Simulation summary

PtGe2 (Cmce)
functional: r2SCAN
ΔEf: -0.3 eV/atom

C32H22O2 (P-1)
functional: r2SCAN+rVV10
ΔEf: 0.0 eV/atom

AgZn2AlSe4 (I-42m)
functional: r2SCAN
ΔEf: -0.8 eV/atom

KYTe2 (R-3m)
functional: r2SCAN
ΔEf: -1.7 eV/atom

Bi2In4Ca (C2/m)
functional: LDA
ΔEf: -0.2 eV/atom

CrCl3 (C2/m)
functional: r2SCAN+U+rVV10
ΔEf: -1.4 eV/atom
expt.: formation enthalpy -136.2 kcal/mol (violet form)

CuBO2 (I-42d)
functional: PBEsol
ΔEf: -1.5 eV/atom

Rb2K3InBr6 (C2/m)
functional: r2SCAN+rVV10
ΔEf: -1.8 eV/atom

CdBa2As2 (Cmc2_1)
functional: r2SCAN+rVV10
ΔEf: -1.2 eV/atom

Co4InGe3 (R3)
functional: r2SCAN
ΔEf: 0.1 eV/atom

SiB4Se4 (I-4)
functional: HSEsol
ΔEf: -0.1 eV/atom

PdHg2Rb2Br2Cl6 (C2/m)
functional: r2SCAN+rVV10
ΔEf: -1.2 eV/atom

Hg3Tl2S4 (C2/c)
functional: HSE06, corrected for spin-orbit coupling
ΔEf: -0.3 eV/atom

TiNpI6 (P-31m)
functional: r2SCAN+U+rVV10
ΔEf: -1.1 eV/atom

Ag9Ba (Cmmm)
functional: r2SCAN+rVV10
ΔEf: -0.1 eV/atom

Al9Ru2Sr (P6/mmm)
functional: r2SCAN
ΔEf: -0.5 eV/atom

AlCrTa6 (Pm-3)
functional: r2SCAN
ΔEf: -0.1 eV/atom

Eu3Au2 (R-3)
functional: r2SCAN
ΔEf: -0.7 eV/atom

Cu3DyS3 (R-3)
functional: r2SCAN
ΔEf: -1.0 eV/atom

PdRuSi2 (Fm-3m)
functional: HSE06
ΔEf: -0.3 eV/atom

HgSrO2 (R-3m)
functional: r2SCAN
ΔEf: -1.9 eV/atom

ScBrCl2 (P1)
functional: r2SCAN+D3(BJ)
ΔEf: -2.4 eV/atom

Sn2HfSe4 (Pbam)
functional: r2SCAN+rVV10
ΔEf: -0.9 eV/atom

LiCmMo2O8 (I-4)
functional: r2SCAN
ΔEf: -2.5 eV/atom